Task: estimate the r²SCAN+SOC result for triclinic C12H11CuIN3S2 [P-1].
Answer: spin splitting ΔEVB 0.00 meV, valence-band spin-splitting coefficient α 0.00 eV Å, CB spin splitting 0.00 meV and conduction-band spin-splitting coefficient α 0.00 eV Å